DFT results

Crystal; Space group; Method; Result
hexagonal GeSb2Te4; R-3m; PET-OMat-S (machine-learned potential); unit cell volume (hexagonal axes, 21 atoms) 630.0 Å³
Zn3As2; P-3m1; DFT (r2SCAN); "unit cell volume 91.51 Å³; number of formula units Z 1; volume per atom 18.30 Å³"
Ti2CoNi3Al10; Amm2; DFT-PBEsol; "unit cell volume 433.8 Å³; number of atoms in the cell 32"
HfZrSi2O8; I-4m2; DFT (r2SCAN); "unit cell volume (24 atoms) 260.7 Å³; volume per atom 10.86 Å³"